compound, space group, theory, remark, computed onset above band gap [eV], onset of direct absorption at 10 per μm [eV], direct absorption at 589 nm [per μm], efficiency of an ideal solar cell 0.5 μm thick by direct absorption [%]
Bi₄MnTe₇, C2/m, r2SCAN+rVV10 shifted to the HSE06 gap, -, 0.15, 1.53, 62, 28.5
K₃La₂DyTe₆, C2/m, r2SCAN+rVV10 shifted to the HSE06 gap, 4f levels left out, 0.65, 2.90, 0.00, 5.8
TlICl, I4/mmm, r2SCAN+rVV10 shifted to the HSE06 gap, -, 0.23, 2.91, 0.00, 8.5
Cd₃SeS₂, Fdd2, r2SCAN+rVV10 shifted to the HSE06 gap, -, 0.03, 3.18, 3.6, 23.9